First-principles data

Task: estimate the CHGNet 0.3.0 (machine-learned potential) result for Ba₃WO₆ (tribarium tungstate) in R3̄.
Answer: conventional cell volume (hexagonal axes, 60 atoms) 1156 Å³

Q: What does PBE give for Hg₂MgTe₃ in Imm2?
A: The volume of the conventional unit cell is 433.0 Å³ and the number of formula units Z is 2.

Task: estimate the PBEsol result for SrCaCd2O4 in I4/mmm.
Answer: cell volume (16 atoms) 239.5 Å³ and volume per atom 14.97 Å³

Q: What does PET-MAD-S 1.6 (machine-learned potential) give for otavite (cadmium carbonate) in R3̄c?
A: The unit cell volume (hexagonal axes, 30 atoms) is 344.7 Å³.

Q: What does r²SCAN+D3(BJ) give for 1T-tin diselenide in P3̄m1?
A: The volume of the conventional unit cell (3 atoms) is 78.87 Å³.

Task: estimate the BLYP result for γ-nickel.
Answer: volume of the unit cell (4 atoms) 45.76 Å³ and volume per atom 11.44 Å³

Q: What does r²SCAN+rVV10 give for Sr8SbP4 in C2/m?
A: The volume of the conventional unit cell is 1060 Å³, the number of formula units Z is 2 and the volume per atom is 40.78 Å³.

Q: What does MACE-MPA-0 (machine-learned potential) give for ScTaCoSi₂ in C2/m?
A: The unit-cell volume (Z = 4) is 296.5 Å³.

Task: estimate the r2SCAN result for Ba₂NbO₃N in Imm2.
Answer: cell volume 232.7 Å³ and number of formula units Z 2

Q: What does r2SCAN give for HgS (mercury sulfide) in P6₃mc?
A: The cell volume V is 416.9 Å³, the number of formula units Z is 8 and the volume per atom is 26.05 Å³.

Task: estimate the SevenNet-l3i5 (machine-learned potential) result for Tl₂NaInF₆ in I4/m.
Answer: volume of the conventional unit cell 345.8 Å³ and number of formula units Z 2

Q: What does PBEsol give for Cu₂O (cuprous oxide) in P4₃2₁2?
A: The cell volume (Z = 4) is 149.2 Å³ and the volume per atom is 12.43 Å³.

Task: estimate the HSE06 result for Ni₄NbV₃ in I4/mmm.
Answer: unit cell volume 193.7 Å³, number of formula units Z 2 and volume per atom 12.11 Å³

Task: estimate the r2SCAN result for FePSe in P2₁/c.
Answer: unit cell volume (Z = 4) 174.5 Å³

Task: estimate the r2SCAN result for Ni₂PtGa₃ in P6/mmm.
Answer: volume of the conventional unit cell (Z = 3) 271.4 Å³

Q: What does PBEsol give for In4NPAs2 in R3m?
A: The volume of the conventional unit cell (hexagonal axes, 24 atoms) is 577.9 Å³ and the volume per atom is 24.08 Å³.

Task: estimate the r2SCAN result for SrMg₄Ni in Pmma.
Answer: unit-cell volume 286.9 Å³ and number of formula units Z 2

Task: estimate the PET-OMat-S (machine-learned potential) result for CuNiP in P4/nmm.
Answer: unit cell volume (Z = 2) 73.31 Å³

Task: estimate the PBEsol result for IrBeB₃ in Pmn2₁.
Answer: unit-cell volume (Z = 2) 81.90 Å³

Task: estimate the LDA result for simple cubic bismuth.
Answer: volume of the unit cell (1 atom) 32.56 Å³ and volume per atom 32.56 Å³

Task: estimate the PBEsol result for rock salt scandium arsenide.
Answer: volume of the conventional unit cell (8 atoms) 159.0 Å³ and volume per atom 19.88 Å³

Task: estimate the r2SCAN result for MnZr₂TiS₆ in R3.
Answer: conventional cell volume (hexagonal axes) 608.1 Å³ and number of atoms in the cell 30

Q: What does r2SCAN give for Mn₂IrO₄ in P2/m?
A: The cell volume V (Z = 1) is 77.94 Å³.

Task: estimate the SevenNet-l3i5 (machine-learned potential) result for pyrite-type NiAs2 in Pa-3.
Answer: cell volume 193.9 Å³ and number of atoms in the cell 12

Q: What does r²SCAN+rVV10 give for Cd₂Si₂AsP₃ in C2?
A: The volume of the unit cell is 346.6 Å³, the number of formula units Z is 2 and the volume per atom is 21.66 Å³.

Q: What does r²SCAN+rVV10 give for AgMg2InS4 in I-42m?
A: The volume of the conventional unit cell is 373.3 Å³, the number of formula units Z is 2 and the volume per atom is 23.33 Å³.

Q: What does r2SCAN give for Ra₂YbNbO₆ in Fm3̄m?
A: The volume of the unit cell is 610.8 Å³ and the number of formula units Z is 4.

Q: What does vdW-DF give for YZrZn2 in P4/mmm?
A: The unit cell volume is 84.90 Å³ and the number of formula units Z is 1.

Task: estimate the r²SCAN+rVV10 result for TiCu₂Pd in P4/mmm.
Answer: volume of the conventional unit cell (Z = 1) 54.20 Å³ and volume per atom 13.55 Å³

Task: estimate the MS-B86bl result for YAgSeS in P3m1.
Answer: cell volume V (12 atoms) 300.9 Å³

Q: What does PET-OMat-S (machine-learned potential) give for In₃P₂As in I4̄m2?
A: The unit-cell volume (12 atoms) is 329.8 Å³.

Q: What does PBEsol give for MoCoAl₅ in P4/mmm?
A: The cell volume V (7 atoms) is 102.9 Å³.